Computed values

formula, symmetry, theory, result
CsAgO, No. 139, SevenNet-0 (machine-learned potential), cell volume (Z = 8) 685.3 Å³
Rb3H3P2O8, No. 12, r2SCAN, volume of the conventional unit cell (Z = 2) 456.0 Å³
CsHg2TlTe4, I222, HSE06, conventional cell volume 694.6 Å³; number of atoms in the cell 16
C6H17SbN2O5, No. 2, r2SCAN+D3(BJ), unit cell volume 525.5 Å³; number of formula units Z 2; volume per atom 8.477 Å³
RuNiGeSi, No. 4, WC, cell volume 102.3 Å³; number of formula units Z 2; volume per atom 12.79 Å³
SnCO4, No. 82, r2SCAN, volume of the unit cell 147.6 Å³; number of atoms in the cell 12
MnIr3Al2, No. 164, HSE06, cell volume V (Z = 1) 81.73 Å³
PdGeS4, No. 12, r2SCAN+rVV10, volume of the unit cell (Z = 2) 230.0 Å³
B2 AlNi, No. 221, PBE, unit cell volume (2 atoms) 24.21 Å³
Ga2NAs, P3m1, PET-OMAD-S (machine-learned potential), unit cell volume 132.7 Å³; number of atoms in the cell 8
Al5NP3As, No. 160, GFN1-xTB (tight binding), "cell volume (hexagonal axes, 30 atoms) 592.4 Å³"
KTaO2, No. 194, r2SCAN+rVV10, volume of the conventional unit cell (8 atoms) 99.20 Å³; volume per atom 12.40 Å³